Simulation summary

Ca3CeV4O12 [Pm] was studied in r²SCAN+U, where its E_f equals -3.0 eV per atom.
Within r²SCAN+rVV10, Na3Mn2CrTe6 [C2/m] is found to have an absolute value of eQV_zz/h at the chromium nucleus of 1.67 MHz and a frequency of the uppermost Cr NQR line of 0.837 MHz.
Holes in BaAu2O4 [I41/a, #88] was studied in r²SCAN + SOC (remark: The holes are so heavy that they may hop rather than move in bands, which the calculation assumes), where its maximum power factor divided by relaxation time at 300 K equals 13 ×10¹⁰ W/(m K² s), its maximum power factor divided by relaxation time at 600 K equals 21 ×10¹⁰ W/(m K² s) and its maximum power factor divided by relaxation time at 900 K equals 25 ×10¹⁰ W/(m K² s).
CuPdSbS3 [P212121, #19] (temperature: 300, mass of: Pd, mass: 58.7) was studied in Boltzmann equation in r²SCAN, with Pd's mass set to 58.7, where its directionally averaged κL at 300 K from the r2SCAN phonon BTE with one element's mass altered equals 3.19 W/(m K), its r2SCAN Boltzmann-transport lattice thermal conductivity κl along the best-conducting direction at 300 K after mass substitution on one element equals 4.34 W/(m K), its smallest principal component of the lattice thermal conductivity tensor at 300 K from the Boltzmann transport equation with r²SCAN and a modified mass for one element equals 2.55 W/(m K), its lattice thermal conductivity anisotropy κ_max/κ_min at 300 K with one element's mass changed (BTE, r2SCAN) equals 1.70, its r2SCAN BTE isotope-pure κph at T = 300 K, averaged over directions, with one element assigned a different mass equals 3.23 W/(m K) and its r²SCAN BTE mode-averaged phonon linewidth normalized by frequency at 300 K with mass substitution on one element equals 1.79 %.
Within the RPA on formation and cohesion (on r²SCAN's orbitals), ordered Hf0.25Ti0.75N [Cmmm, #65] (remark: from hcp Ti) is found to have an ACFDT-RPA formation energy of -1.76 eV per atom.
Within r²SCAN+rVV10 and r²SCAN, HgCd2Te3 [Cc, #9] (remark: signs depend on the cell's orientation) is found to have a piezoelectric stress constant (e31) of 0.05 C/m2, a piezoelectric stress constant (e32) of 0.05 C/m2, a piezoelectric stress constant (e33) of -0.11 C/m2 and a piezoelectric stress constant (e35) of 0.00 C/m2.
Within DFT (r2SCAN), Zr5MoRh4 [P4/mmm, #123] is found to have a DOS at the Fermi level of 0.68 per eV per atom.
TaTiVCu [Ama2, #40] was studied in optB88-vdW, where its E_f equals 0.0 eV per atom.
Within DFT (r2SCAN), ferroelectric SrBi2Nb2O9 is found to have an elastic stiffness constant C44 of 41.6 GPa, an elastic stiffness constant C55 of 60.1 GPa and an elastic stiffness constant C66 of 57.8 GPa.
Within r²SCAN + SOC, Tl2PbCr2O8 [R-3m, #166] is found to have a hole-band spin splitting of 0.00 meV, a valence-band linear Rashba/Dresselhaus spin-splitting coefficient of 0.00 eV Å, a conduction-band spin splitting Δc of 0.00 meV and a spin-splitting parameter α of the conduction band of 0.00 eV Å.
C2/c BiVO4(11-1) on C2/c BiO2(001) was studied in r²SCAN+rVV10, where its ideal work of separation equals 0.787 J/m², its shortest interatomic distance across the interface equals 2.18 Å and its interface dipole potential equals 0.0425 eV.
Within r²SCAN+rVV10 with HSE06 band edges, a vacant Te site in Ag2ZnSnTe4 [I-4, #82] (in the growth that favours it most) (remark: further charges may be stable) is found to have a formation energy ΔEf with the Fermi level at the center of the bandgap of 1.65 eV.
A sheet of ScTaO4 [P2/m, #10] (3 layers) was studied in MACE-MPA-0+D3(BJ) (machine-learned potential), where its cleaving energy equals 0.4 J/m².
Within HSE06 + SOC, holes in ordered CuGa0.5Al0.5S2 [I-4, #82] is found to have a peak thermoelectric power factor per relaxation time at 300 K for a thermopower magnitude of 100 μV/K or more of 15 ×10¹⁰ W/(m K² s).
In3Te3I [Pnma, #62] was studied in r²SCAN+rVV10, where its ΔE(VB1–VB2) equals 0.00 eV.
Ti8CN2 [C2/m, #12] was studied in DFT (r2SCAN), where its shear modulus μ equals 81.9 GPa, its E equals 210 GPa, its Poisson's ratio ν equals 0.28, its theoretical density equals 4.69 g/cm³ and its bulk modulus under hydrostatic loading equals 161 GPa.
Substitutional Mn on the La site in La3AgSiSe7 [P63, #173] was studied in r²SCAN with HSE06 band edges (remark: further charges may be stable), where its (2+/0) level relative to the valence band maximum equals 0.04 eV, its (2+/0) level's depth below the conduction band minimum equals 2.32 eV, its (0/-) level relative to the valence band maximum equals 0.48 eV and its (0/-) level's depth below the conduction band minimum equals 1.88 eV.
Within hybrid DFT (HSE06), TeO2 [P3221, #154] is found to have a theoretical band gap Eg of 4.0 eV. In experiments on TeO2 (amorphous), the optical gap is 3.44 eV.
Ga2CrVO6 [R3, #146] (at 300 K) was studied in r²SCAN+U, where its phononic part of the thermal conductivity for heat flow along the crystallographic a axis equals 8.8 W/(m K), its κL along b equals 8.8 W/(m K) and its lattice thermal conductivity κl in the c direction equals 10 W/(m K).
a-(HfO2)0.456(ZrO2)0.433(Al2O3)0.111 was studied in r²SCAN+rVV10 (remark: a learned potential made the glass), where its k_min(300 K) in the Cahill-Pohl model equals 0.99 W/(m K), its high-temperature amorphous limit of thermal conductivity (Cahill–Pohl) equals 1.1 W/(m K), its P-wave velocity VP equals 5.22 km s⁻¹ and its transverse speed of sound equals 2.70 km s⁻¹.
Within r²SCAN+rVV10 with HSE06 band edges, P63/mmc Ti2AlC(0001) on Fm-3m HfO2(111) (remark: this method failed a lab check: a barrier's change between two metals on one substrate) is found to have an n-type SBH of 1.14 eV and a p-type SBH of 4.30 eV.
Within MACE-MPA-0 (machine-learned potential), hexagonal CsVCl3 [P63/mmc] (remark: not the ground state) is found to have a lowest Γ-point phonon frequency excluding acoustic modes (imaginary reported as negative) of 33.55 cm-1.
Within DFT (r2SCAN), Pd9ZnBi2 [P4/mmm] is found to have a product of resistivity and electron mean free path along the least favourable axis of 44.6 ×10⁻¹⁶ Ω m².
KSnH [P21/m, #11] was studied in r²SCAN+rVV10, where its electron affinity of an isolated layer equals 1.88 eV, its monolayer thickness between outermost atomic centers equals 3.81 Å, its bulk interlayer spacing equals 6.56 Å and its closest atomic contact between neighboring layers equals 3.75 Å.
A (010)-oriented surface of ordered Hf0.25Zr0.5Ti0.25O2 [Imm2, #44] (10.1 Å film) was studied in DFT (r2SCAN) (remark: doubtful: a label or description may not fit the structure that was computed), where its average nearest-neighbour interatomic distance equals 1.965 Å, its film thickness (nucleus to nucleus) equals 9.409 Å and its shortest nearest-neighbor distance equals 1.852 Å.
CsCl-type ThAs was studied in DFT (r2SCAN), where its reflectance at 450 nm equals 50 %, its reflectance at 550 nm equals 44 %, its reflectance at 633 nm equals 35 % and its reflectance at 650 nm equals 35 %.
Ho2O2(CN2) [P-3m1, #164] was studied in DFT (r2SCAN), where its constant-volume specific heat capacity at 298 K equals 0.314 J/g·K.
Within r²SCAN+U, BaMnO4 [P212121, #19] is found to have a mean Bader charge on barium atoms of 1.70 e, a mean Bader charge on manganese atoms of 2.01 e and a mean Bader charge on oxygen atoms of -0.93 e.
TiNb4Zn [P4/mmm, #123] was studied in DFT (r2SCAN), where its Nb–Zn nearest-neighbor distance equals 2.80 Å, its Nb–Nb nearest-neighbor distance equals 2.81 Å and its Ti–Nb nearest-neighbor distance equals 2.87 Å.
Within DFT (r2SCAN), MgAl2O4 spinel is found to have a dimensionless Fröhlich coupling strength for electrons of 1.61, a binding energy of the electron polaron of 165 meV, a conduction-band polaron mass of 0.54 m_0, a hole Fröhlich parameter αh of 7.18 and an average ħω_LO of 100 meV.
Within r²SCAN + SOC, NiPd4Ag [P4/mmm, #123] is found to have a total spin magnetisation (μ₀M_spin) of 0.25 T.
cubic BaSi2 was studied in DFT (r2SCAN), where its theoretical density equals 4.21 g/cm³, its E_compound − E_competing phases equals 22 meV atom⁻¹ and its cohesive energy of the solid equals 4.22 eV per atom. When BaSi2 (orthorhombic BaSi2 type, Pnma) is measured, the density is 3.68 g/cm³.